{"compound": "WMoSi2", "space_group": "P21/m", "method": "PET-OMat-S (machine-learned potential)", "cell volume V [Å³]": 114.0, "number of formula units Z": 2}
{"compound": "Na₅AgAl₂F₁₂", "space_group": "R3", "method": "r²SCAN", "unit cell volume (hexagonal axes) [Å³]": 718.8, "number of formula units Z": 3}